PBEsol gives Ag$_3$Cd (space group P6$_3$/mmc) a unit cell volume of 138.4 Å³, a number of formula units Z of 2 and a volume per atom of 17.30 Å³. EAM (force field) gives AgAl$_2$Cu$_4$Ni (space group R3m) a unit cell volume (hexagonal axes) of 330.3 Å³, a number of atoms in the cell of 24 and a volume per atom of 13.76 Å³. r2SCAN predicts that CdO$_2$Sn (space group P2$_1$/m) has a unit cell volume of 137.3 Å³, a number of formula units Z of 2 and a volume per atom of 17.17 Å³. r²SCAN+D4 predicts that Sb2Te2S (space group R-3m) has a unit cell volume (hexagonal axes) of 453.0 Å³ and a number of atoms in the cell of 15. HSE06+D3 predicts that m-Li$_2$O$_3$Zr has a unit cell volume of 230.6 Å³ and a number of formula units Z of 4. r²SCAN+D4 predicts that CsCl-type HfRh has a unit cell volume (2 atoms) of 34.24 Å³ and a volume per atom of 17.12 Å³. PBEsol gives CsF$_3$Mg (space group Pm-3m) a unit cell volume of 73.02 Å³ and a number of formula units Z of 1. PET-MAD-S 1.6 (machine-learned potential) gives Hf2C (space group P-3m1) a unit cell volume of 48.72 Å³, a number of formula units Z of 1 and a volume per atom of 16.24 Å³.